When Na4Be3P3Br (P-6m2) is calculated with r2SCAN+rVV10, the volume is 21.0 Å³/atom.
We ran CHGNet 0.3.0 (machine-learned potential) on LaCo2B2 (I4/mmm) (uniaxial strain ∥ [001]: +3%) and found that its volume is 13.1 Å³/atom.